First-principles data

| compound | space group | case | functional | result |
|---|---|---|---|---|
| Y₆BiSe₃S₂ | C2/m | - | r2SCAN | normalized first moment of the occupied Se 4p projected density of states about EF -5.02 eV; n(S 3p) per atom summed over filled states 4.6; normalized first moment of the occupied S 3p projected density of states about EF -5.69 eV |
| ScIrGa₄ | Cmcm | - | r2SCAN | electric field gradient Vzz at Sc 3.26 ×10²¹ V/m²; asymmetry parameter of the electric field gradient at Sc 0.49; size of the Sc NMR quadrupolar coupling CQ 17.3 MHz; frequency of the uppermost Sc NQR line 3.62 MHz |
| UFe₈Al₄ | I4/mmm | - | r2SCAN | average volume per atom 13.9 Å³ per atom |
| KAlTe₂ | C2/c | - | r2SCAN+rVV10 | n(K 3p) per atom summed over filled states 6.0; centroid of the occupied K 3p PDOS (E_VBM = 0) -13.84 eV; n(Al 3p) per atom summed over filled states 1.8; n(Te 5s) per atom summed over filled states 1.7; centroid of the occupied Te 5s PDOS (E_VBM = 0) -10.40 eV; n(Te 5p) per atom summed over filled states 4.7 |
| K2PtICl3 | Amm2 | - | r2SCAN+rVV10 | energy above hull (E_hull) 50 meV/atom; cohesive energy 3.37 eV atom⁻¹; density 3.97 g cm⁻³; E_form (SOC) -1.445 eV atom⁻¹ |
| Cmc2₁ Si₂N₂O(110) covered by P6₃/mmc Mg(101̄0) | - | - | r2SCAN+rVV10 | shortest interatomic distance across the interface 2.11 Å; interface dipole barrier -0.0871 eV |
| MgNbPt₆ | P4/mmm | - | r2SCAN | bare conduction-electron plasma energy Ep 3.40 eV; minimum unscreened ħω_p over polarizations 3.18 eV; solar absorptivity of the opaque material 39 %; visible light transmission (VLT) through a 10 nm film 11 %; hyperbolic bandwidth 0.00 eV; mean ε2 over 800–2500 nm (interband only, no Drude term) 39 |
| MnSbSe | P2₁/c | - | r2SCAN | n(Mn 3d) per atom summed over filled states 5.4; normalized first moment of the occupied Mn 3d projected density of states about EF -3.71 eV; n(Sb 5s) per atom summed over filled states 1.8; normalized first moment of the occupied Sb 5s projected density of states about EF -9.34 eV; n(Sb 5p) per atom summed over filled states 3.4; normalized first moment of the occupied Sb 5p projected density of states about EF -3.08 eV |
| hexagonal La(OH)₃ | - | (101̄1) facet, terminated by half a plane of H, with O, half a plane of H and O beneath, from the bulk band edges | r2SCAN | surface ionization potential (IP) 5.37 eV |
| GeSbSe | Pnna | (001) facet | r2SCAN+rVV10 | surface ionization potential (IP) 5.57 eV |
| SrAlSi5O2N7 | P1 | - | r2SCAN+rVV10 | bulk modulus B 147 GPa |
| TaAl5 | P4/mmm | - | HSEsol+SOC | calculated energy gap 0.00 eV |